Computed values

| Crystal | Space group | Case | Theory | Remark | Result |
|---|---|---|---|---|---|
| P-3m1 ZrS2(0001) on P-3m1 CaMg2N2(0001) | - | - | r2SCAN+rVV10 | - | interfacial work of separation 0.883 J/m²; smallest cross-interface atomic separation 2.97 Å; interfacial dipole shift 2.23 eV |
| intermetallic MgIrLi2 | No. 139 | - | mBEEF | - | atomic volume 14.0 A^3/atom |
| potassium thallium plutonium selenide (K4TlPu3Se8) | No. 166 | - | r2SCAN+rVV10 | - | main component Vzz of the EFG tensor at Tl 1.63 ×10²¹ V/m²; electric field gradient asymmetry η at the thallium nucleus 0.00 |
| Y4GeSe2S | No. 10 | - | DFT (r2SCAN) | - | ⟨V_Bader⟩(Y) 15.9 Å^3; ⟨V_Bader⟩(Ge) 33.3 Å^3; ⟨V_Bader⟩(Se) 32.3 Å^3; ⟨V_Bader⟩(S) 28.5 Å^3 |
| potassium thallium actinium oxide (K3Tl2AcO6) | No. 12 | - | DFT (r2SCAN) | - | effective mass of electrons along the crystallographic b axis 0.33 m_e; effective mass of electrons at an angle of 24° to [101] 0.34 m_e; effective mass of electrons at an angle of 18° to [10−1] 0.49 m_e |
| C8H12Cl2O4 | No. 14 | - | r2SCAN+rVV10 | - | computed minimum direct band gap 5.67 eV |
| calcium magnesium nickel germanide (Ca2MgNi3Ge4) | No. 115 | - | DFT (r2SCAN) | - | mean net atomic charge of Ca from Bader analysis 1.39 e; mean net atomic charge of Mg from Bader analysis 1.55 e; mean net atomic charge of Ni from Bader analysis -0.51 e; mean net atomic charge of Ge from Bader analysis -0.70 e |
| intermetallic La2CuAu3Ga4 | No. 115 | - | DFT (r2SCAN) | - | unscreened Drude plasma frequency ħω_p 4.84 eV; minimum unscreened plasma energy over polarizations 3.86 eV; lowest plasmon energy 13.04 eV; plasmonic figure of merit −ε′/ε″ at 633 nm 0.29; solar absorptance at zero transmittance 38 %; T_vis of a 10 nm film 30 % |
| scandium nickel phosphide (ScNi4P2) | No. 136 | - | DFT (r2SCAN) | - | formation energy -0.86 eV atom⁻¹ |
| RhPdCu6 | P4/mmm | on the lattice of RhNiCu6 | hybrid DFT (HSE06) | doubtful | near-Fermi-level density of states (DOS, window half-width ≈ 0.2 eV) 0.360 states/eV per atom |
| lithium beryllium phosphide (LiBeP) | No. 129 | electrons in the conduction band | r2SCAN + spin-orbit coupling | - | largest ratio of power factor to scattering time at 300 K with a thermopower of at least 100 μV/K in magnitude 3.5 ×10¹⁰ W/(m K² s) |
| rhombohedral perovskite lanthanum aluminate | - | point defect V_O | r2SCAN with HSE06 band edges | further charges may be stable | zero-phonon line for hole capture in charge state +1 3.50 eV; dFC (hole capture, initial charge state +1) 1.11 eV; average phonon energy ⟨ħω⟩ for hole trapping at a defect of charge +1 63 meV; lower bound on the Huang–Rhys factor S for hole capture in charge state +1 17.6; ΔEb (classical, nonradiative hole capture, q = +1) 1.29 eV; free-to-bound emission peak (radiative hole capture, initial q = +1) 2.39 eV |
| intermetallic TiNb2Pd8 | No. 12 | - | DFT (r2SCAN) | - | ratio of absorption cross-section to particle volume for a small sphere suspended in water at wavelengths of 400 to 700 nm 9.2 μm²/μm³; ratio of absorption cross-section to particle volume for a small sphere suspended in water at wavelengths of 700 to 1350 nm 3.8 μm²/μm³ |
| molybdenum nickel antimonide (MoNi6Sb) | No. 25 | - | DFT (r2SCAN) | - | Sb quadrupolar coupling constant CQ (absolute value) 17.8 MHz; Sb NQR frequency ν_NQR (highest line) 5.27 MHz |
| nickel gallate (NiGa2O4) | No. 160 | - | r2SCAN+U | - | conduction-band effective mass 0.28 m_e |
| Mo3NiB3 | Cmcm | - | DFT (r2SCAN) | - | ħω_p,a 3.6 eV; ħω_p,b 4.1 eV; plasma energy along the c axis 3.9 eV |
| In2CdI2Br2 | No. 12 | - | r2SCAN+rVV10 | - | dNN(Cd–Br) 2.79 Å; dNN(Cd–I) 2.99 Å; dNN(In–Br) 3.08 Å |
| gadolinium ruthenium oxide (Gd3RuO7) | No. 63 | (101) surface, top layer a half-occupied layer of O, then O and O | DFT (r2SCAN) | - | ESS − EV (filled surface states) 0.69 eV; azimuthally averaged tensile surface stress 0.9 N/m |
| intermetallic Sc3CuGa2 | No. 123 | - | DFT (r2SCAN) | - | main component Vzz of the EFG tensor at Cu 1.19 ×10²¹ V/m²; electric field gradient asymmetry η at the copper nucleus 0.00; Cu quadrupolar coupling constant CQ (absolute value) 6.31 MHz; Cu NQR frequency ν_NQR (highest line) 3.16 MHz; main component Vzz of the EFG tensor at Ga -4.30 ×10²¹ V/m²; electric field gradient asymmetry η at the gallium nucleus 0.00 |
| BaGeOF4 | No. 57 | at 600 K | DFT (r2SCAN) | - | phonon thermal conductivity along the a axis 0.92 W/m·K; b-direction phonon thermal conductivity kph 1.2 W/m·K; c-axis phonon thermal conductivity kph 2.2 W/m·K |
| intermetallic WFe3Al2 | No. 123 | - | DFT (r2SCAN) | - | Fe spin moment magnitude (with SOC) 2.16 μB |
| Cu2HgGeTe3Se | Cm | (10-1) surface | r2SCAN+rVV10 | - | surface energy σ 0.50 J/m² |
| hafnium cobalt phosphide (Hf2Co4P3) | No. 189 | - | DFT (r2SCAN) | - | Hf 5d orbital occupancy per atom 3.3; DOS-weighted average of E − EF over occupied Hf 5d states -3.55 eV; Co 3d orbital occupancy per atom 8.0; DOS-weighted average of E − EF over occupied Co 3d states -2.27 eV; P 3p orbital occupancy per atom 3.7; DOS-weighted average of E − EF over occupied P 3p states -5.56 eV |
| zinc tin antimonide (ZnSnSb2) | No. 51 | - | r2SCAN+rVV10 | - | net spin moment 0.00 Bohr magnetons per atom |